Calculated properties

PaOCl$_3$ in C2/m
functional: r2SCAN+rVV10
density: 4.61 g/cm³
energy above competing phases: -42 meV/atom
cohesive energy: 5.41 eV/atom

FeCsOSe in P4$_1$
functional: DFT-r2SCAN
density: 4.51 g/cm³
energy above competing phases: 40 meV/atom
cohesive energy: 4.03 eV/atom

bismuth iron sulfide (Bi$_4$FeS$_7$) in C2/m
functional: DFT-r2SCAN
density: 6.31 g/cm³
energy above competing phases: 31 meV/atom

barium gallium silicide (BaGaSi) in P$\bar{6}$m2
functional: r2SCAN+rVV10
density: 4.93 g/cm³
energy above competing phases: -9 meV/atom
cohesive energy: 3.93 eV/atom
states at Fermi level: 0.40 per eV per atom

LiCoBe$_4$ intermetallic in F$\bar{4}$3m, without spin polarization
functional: DFT-r2SCAN
density: 3.22 g/cm³
cohesive energy: 3.56 eV/atom
states at Fermi level: 0.732 per eV per atom

rubidium sulfide (Rb$_2$S) in Pnma
functional: r2SCAN+rVV10
density: 3.30 g/cm³
cohesive energy: 2.81 eV/atom
experiment: Rb2S (Fm-3m): density = 2.912 g/cm³ (given as specific gravity); Rb2S (antifluorite, Fm-3m): cohesive energy = 189 kcal/mol

Ca$_2$CoNi$_2$Rh intermetallic in C2/m
functional: DFT-r2SCAN
density: 6.24 g/cm³
energy above competing phases: 52 meV/atom
cohesive energy: 4.11 eV/atom
states at Fermi level: 0.64 per eV per atom

lead oxide (Pb$_2$O$_3$) in P2$_1$/c
functional: r2SCAN+rVV10
density: 10.01 g/cm³
energy above competing phases: -5 meV/atom
cohesive energy: 4.10 eV/atom
experiment: density = 9.95 g/cm³ (monoclinic)

CsAu intermetallic in Pm$\bar{3}$m, uniaxial [001] strain of -2.4%
functional: DFT-PBEsol
density: 7.624 g/cm³
mean distance to the nearest neighbour: 3.601 Å
shortest distance from Au to its first shell of neighbours: 3.601 Å
longest distance from Au to its first shell of neighbours: 3.601 Å
mean transverse strain: 0.811 %
experiment: unstrained CsAu (CsCl type, Pm-3m): density = 7.065 g/cm³

potassium copper telluride (KCu$_2$Te$_2$) in R3m, without spin polarization
functional: DFT-r2SCAN
density: 5.30 g/cm³
cohesive energy: 3.09 eV/atom
states at Fermi level: 0.59 per eV per atom

sodium niobium palladium arsenide (Na$_2$NbPdAs$_2$) in Pccm
functional: DFT-r2SCAN
density: 5.29 g/cm³
cohesive energy: 3.67 eV/atom
states at Fermi level: 0.118 per eV per atom

cesium lithium manganese oxide (Cs$_3$Li$_2$Mn$_2$O$_8$) in Cm
functional: r2SCAN+U
density: 3.70 g/cm³
states at Fermi level: 0.60 per eV per atom

GaZn$_2$SbN$_4$ in I$\bar{4}$
functional: DFT-r2SCAN
density: 6.29 g/cm³
energy above competing phases: 33 meV/atom
cohesive energy: 3.58 eV/atom

defect chalcopyrite CdIn2Te4 in I-4
functional: DFT-r2SCAN
density: 5.56 g/cm³
energy above competing phases: -19 meV/atom
cohesive energy: 2.65 eV/atom
experiment: density = 5.8 g/cm³

CsTi2ICl4 in C2/m
functional: r2SCAN+U+rVV10
density: 3.42 g/cm³

Na4Ba2O in P-3m1
functional: r2SCAN+rVV10
density: 2.52 g/cm³
cohesive energy: 2.43 eV/atom
states at Fermi level: 0.625 per eV per atom

KTlO in F-43m
functional: r2SCAN+rVV10
density: 6.10 g/cm³
cohesive energy: 3.04 eV/atom

GdAgAu intermetallic in I4mm
functional: DFT-r2SCAN
density: 11.88 g/cm³
cohesive energy: 4.02 eV/atom
states at Fermi level: 0.36 per eV per atom

lithium manganese oxide (LiMn$_2$O$_4$) in Imma
functional: DFT-r2SCAN
density: 4.31 g/cm³
cohesive energy: 4.92 eV/atom
experiment: LiMn2O4 (spinel, Fd-3m): density = 4.2 g/cm³ (theoretical (X-ray) density)

monoclinic BiBaO$_3$ in C2/m
functional: r2SCAN+rVV10
density: 7.99 g/cm³
cohesive energy: 4.74 eV/atom
experiment: BiBaO3 (orthorhombic): density = 7.88 g/cm³

CuFe3O6 in R3
functional: r2SCAN+U
density: 5.45 g/cm³
energy above competing phases: 21 meV/atom

nickel manganese germanide (Ni$_2$MnGe) in Pmma
functional: DFT-r2SCAN
density: 8.46 g/cm³
energy above competing phases: 9 meV/atom
cohesive energy: 4.40 eV/atom
states at Fermi level: 0.41 per eV per atom

magnesium aluminum lead carbide (Mg$_3$Al$_6$Pb$_2$C$_5$) in P$\bar{3}$m1
functional: r2SCAN+rVV10
density: 5.10 g/cm³
energy above competing phases: 36 meV/atom
cohesive energy: 4.70 eV/atom
states at Fermi level: 0.09 per eV per atom

Cu$_2$GeO$_4$ in P2/m
functional: DFT-r2SCAN
density: 6.17 g/cm³
energy above competing phases: 50 meV/atom
cohesive energy: 4.45 eV/atom